When PbBi₂TeSe₃ (space group P2₁/m) is calculated with r2SCAN+rVV10, the unit cell volume (Z = 2) is 450.8 Å³ and the volume per atom is 32.20 Å³.
We ran r2SCAN meta-GGA on 211 MAX phase Hf₂AlC and found that its unit cell volume (Z = 2) is 132.4 Å³ and its volume per atom is 16.55 Å³.
We ran DFT (PBE) on InAlO3 (space group R3c) and found that its unit cell volume (hexagonal axes, 30 atoms) is 316.4 Å³.
When WRu₃C₄ (space group R3m) is calculated with DFT-LDA (remark: doubtful: it relaxed to a cell whose proportions differ from the given one's by over 8%), the unit cell volume (hexagonal axes) is 268.2 Å³ and the number of atoms in the cell is 24.
We ran DFT-LDA on In2S3 (space group C2/m) and found that its unit cell volume (20 atoms) is 439.9 Å³.
We ran r2SCAN+rVV10 on Cs₃Ga₂AlTe₆ (space group I4/mcm) and found that its unit cell volume is 1752 Å³, its number of formula units Z is 4 and its volume per atom is 36.49 Å³.
When PtRh3Al4 (space group Im-3m) is calculated with MACE-MPA-0 (machine-learned potential), the unit cell volume is 220.3 Å³ and the number of atoms in the cell is 16.
We ran MACE-MPA-0+D3(BJ) (machine-learned potential) on R-Nb₂O₅ and found that its unit cell volume (14 atoms) is 202.9 Å³.
When Ca₂EuSbO₆ (space group R3) is calculated with r2SCAN meta-GGA, the unit cell volume (hexagonal axes, 30 atoms) is 415.2 Å³.
When LiGaS₂ (space group Amm2) is calculated with DFT (PBEsol), the unit cell volume (32 atoms) is 639.2 Å³.
We ran r2SCAN meta-GGA on Pd₄Pt₄Sn (space group I4/mmm) and found that its unit cell volume is 280.8 Å³ and its number of atoms in the cell is 18.
When YCuSi₃ (space group P2/m) is calculated with r2SCAN meta-GGA, the unit cell volume is 169.6 Å³ and the number of atoms in the cell is 10.
When Y₂Co₁₂P₇ (space group P6̄) is calculated with r2SCAN meta-GGA, the unit cell volume (21 atoms) is 249.5 Å³.
When Sc₄Fe₇P₂ (space group Pbam) is calculated with DFT (PBE), the unit cell volume (Z = 2) is 367.6 Å³.
We ran rMS-RPBEl on KYS₂ (space group P3̄m1) and found that its unit cell volume is 109.7 Å³ and its number of formula units Z is 1.
We ran r2SCAN meta-GGA on CsNa₂LaCl₆ (space group R3) and found that its unit cell volume (hexagonal axes, Z = 3) is 922.4 Å³.